First-principles data

formula	symmetry	functional	mixing enthalpy with respect to P4/nbm PbGaAlSe4 and P4/nbm BaGaAlSe4 [meV atom⁻¹]
BaPbGa2Al2Se8	#89	MS0	4.269